Crystal & Space group & Case & Functional & Result \\
\hline
K2HgGeTe4 & I-42m, #121 & temperature: 300 & r2SCAN meta-GGA & r2SCAN-BTE phonon thermal conductivity at room temperature, maximised over all directions 0.96 W/m-K; r2SCAN-BTE orientationally averaged lattice thermal conductivity at room temperature in the isotopically pure limit 0.60 W/m-K; relative weight of four-phonon processes in the scattering of heat-conducting phonons at room temperature (r2SCAN Boltzmann transport) 15.8 %; mean free path above which phonons carry half of the heat at room temperature (Boltzmann transport, r²SCAN) 10.3 nm; lattice contribution to the thermal conductivity along a at room temperature (Boltzmann transport, r2SCAN functional) 0.41 W/m-K; κ_L along b at room temperature (r2SCAN, phonon BTE) 0.41 W/m-K \\
C11H19N4O4P & P-1, #2 & - & HSE06 hybrid DFT & computed smallest direct band-gap energy E_g,dir 5.28 eV; computed E_gap with SO coupling 5.26 eV \\
zinc-blende InAs & F-43m & Ca on In's site, in the growth that favours it most & r2SCAN+rVV10 with HSE06 band edges & formation energy with the Fermi level at midgap 1.78 eV \\
Ba2LaZnTe2 & P-3m1, #164 & - & r2SCAN meta-GGA & volume 39.5 Å^3/atom \\